tetragonal AuZn2Bi (P4/nmm) was studied in r²SCAN+rVV10, where its conventional cell volume (Z = 2) equals 166.1 Å³ and its volume per atom equals 20.76 Å³.
tetragonal SrRhGa (P4/nmm) was studied in PET-MAD-S 1.6 (machine-learned potential), where its conventional cell volume (6 atoms) equals 144.2 Å³.
Within PW91, rhombohedral InAlN2 (R-3m) is found to have a conventional cell volume (hexagonal axes, 12 atoms) of 128.3 Å³.
tetragonal BaMg2Au2 (I4/mmm) was studied in PET-MAD-S 1.6 (machine-learned potential), where its conventional cell volume equals 252.1 Å³ and its number of formula units Z equals 2.